* monoclinic Ga2 In1 S2 Se1 (Cm, #8): MACE-MPA-0+D3(BJ) (machine-learned potential) volume of the unit cell 587.1 Å³, number of atoms in the cell 24
* trigonal P1 S2 (P-3m1, #164): rev-vdW-DF2 unit cell volume (Z = 1) 54.39 Å³, volume per atom 18.13 Å³
* 4H-SiC (P63mc, #186): DFT-PBEsol unit cell volume 83.11 Å³, number of atoms in the cell 8
* monoclinic Al2 As2 Ga2 In1 P3 (Cm, #8): DFT-r2SCAN cell volume 446.6 Å³, number of formula units Z 2
* trigonal F6 Ra2 Zn1 (P-3m1, #164): r2SCAN+D3(BJ)-ATM conventional cell volume 138.4 Å³, number of atoms in the cell 9
* Mo2AlC MAX phase (P63/mmc, #194): MACE-MPA-0 (machine-learned potential) unit cell volume 106.0 Å³, number of formula units Z 2
* trigonal S1 Se1 W1 (P3m1, #156): GFN1-xTB (tight binding) unit cell volume (Z = 4) 214.3 Å³, volume per atom 17.86 Å³
* orthorhombic Al2 La1 Nd1 O6 (Imm2, #44): DFT-r2SCAN unit-cell volume (Z = 2) 215.4 Å³
* D022 TiAl3: DFT-PBE unit cell volume (Z = 2) 127.4 Å³, volume per atom 15.93 Å³
* rhombohedral Cu4 Mg1 Ti3 (R-3m, #166): DFT-r2SCAN cell volume V (hexagonal axes, Z = 3) 346.3 Å³
* hexagonal Au2 Ba1 Ga2 Hf1 (P-6m2, #187): PET-OMat-S (machine-learned potential) unit cell volume 139.9 Å³, number of formula units Z 1, volume per atom 23.32 Å³
* CuAu-ordered CuGaS2: DFT-HSE06 cell volume V 75.64 Å³, number of atoms in the cell 4
* rhombohedral C4 Mo3 Ti4 V1 (R3m, #160): BEEF-vdW unit-cell volume (hexagonal axes, Z = 3) 453.5 Å³
* rhombohedral O6 Sc2 Sr1 Ti1 (R32, #155): SevenNet-l3i5 (machine-learned potential) unit cell volume (hexagonal axes) 387.6 Å³, number of atoms in the cell 30
* Ba3SiI2 (Fddd): DFT-HSE06 unit cell volume (96 atoms) 4295 Å³
* TiMoC (R3m): SCAN unit-cell volume (hexagonal axes) 113.8 Å³, number of formula units Z 3, volume per atom 12.64 Å³